Within DFT-r2SCAN, Ir4NiY2P3 (P-4m2, no. 115) is found to have a states at the Fermi level per eV per atom of its element (Y 4d) of 0.25, a states at the Fermi level per eV per atom of its element (Ni 3d) of 0.73, a states at the Fermi level per eV per atom of its element (Ir 5d) of 0.26 and a states at the Fermi level per eV per atom of its element (P 3p) of 0.11. BaY2SiO3N2 (I4cm) was studied in DD-r2SCANH with spin-orbit coupling, where its computed band gap equals 4.5 eV. IrLaCa2O6 (P21/c, no. 14) was studied in DFT-r2SCAN, where its volume equals 14 Å³ per atom. CuTc2U (P4/mmm, no. 123) was studied in DFT-r2SCAN, where its volume equals 15 Å³ per atom. Ni5ScB2 (Immm, no. 71) was studied in DFT-r2SCAN, where its nearest neighbours (Ni–B) equals 2.00 Å and its nearest neighbours (Sc–B) equals 2.69 Å. Within DFT (LDA), Dy-211 (CuDy2BaO5) (remark: 4f levels left out) is found to have a computed band gap of 0.6 eV. Within DFT-r2SCAN, BiSbO4 (P21/c, no. 14) is found to have an energy above hull of 89 meV/atom, a cohesive energy of 4.13 eV/atom, a density of 7.93 g/cm³ and a formation energy with spin-orbit coupling of -1.331 eV/atom. BaSiP2O8 (C2/m, no. 12) (ε_[010] = -1%, uniaxial) was studied in DFT-r2SCAN (remark: without LO-TO splitting), where its highest zone-center phonon frequency equals 1219 cm⁻¹. Lu3Ru2Zn4 (C2/m) (on the lattice of La3Ru2Zn4) was studied in DFT-HSE06, where its density of states within about 0.2 eV of the Fermi level equals 0.421 states/eV per atom. PdIrNb2 (P4/mmm, no. 123) was studied in DFT-r2SCAN, where its width of hyperbolic range equals 0.00 eV and its mean interband ε2 from 800 to 2500 nm equals 34. Ge_{Te} in rock-salt SnTe (Fm-3m, no. 225) (1/16 substitution) was studied in DFT-r2SCAN (remark: doubtful), where its substitution energy equals 1.7 eV. Within r2SCAN+U, AmFe2RaO5 (P4/nmm, no. 129) is found to have a formation energy of -2.4 eV per atom. MgCa2NP (P4/mmm, no. 123) was studied in DFT-HSE06, where its volume equals 19 Å³ per atom. Zn5S4Te (P3m1, no. 156) (ε_[1-100] = -1%, uniaxial) was studied in PET-OMAD-S (machine-learned potential), where its volume equals 21 Å³ per atom. Within DFT-r2SCAN, the InZn2Ca(100) surface (Pmma, no. 51) (top layer half a layer of Zn, then CaZnIn) is found to have a tensile surface stress averaged over directions of 1.4 N/m. Pt2RuV (P4/mmm, no. 123) was studied in DFT-r2SCAN (remark: doubtful), where its density equals 15.82 g/cm³, its mean distance to the nearest neighbour equals 2.684 Å, its lattice constant a equals 3.795 Å, its lattice constant c equals 3.952 Å and its mean distance from the Ru site to its 12 nearest neighbours equals 2.721 Å.